Within a thermal average over PBEsol's bands (fitted to HSE06's), cubic Tm3Ag3Sb4 (space group No. 220) (carriers: holes) is found to have a m*h,cond (HSE06 bands) of 0.740 mₑ.
stillwellite-type BaBAsO5 was studied in AMSET without the carriers' screening of phonons (r²SCAN's bands fitted to HSE06's, with spin-orbit coupling), where its fraction of electron scattering due to polar phonons in the pure crystal at 900 K equals 99 %, its n-type power factor anisotropy at 900 K (AMSET, best-axis peak over worst-axis value at the same doping) equals 1.3, its peak n-type thermoelectric power factor S²σ at 900 K along the most favorable axis, from AMSET equals 2.0 μW/(cm K²), its electrical conductivity σ calculated with AMSET for 10¹⁹ cm⁻³ electron doping at 900 K equals 6 S/cm and its μn from AMSET at 900 K and 10¹⁹ electrons/cm³ equals 4 cm2/V·s.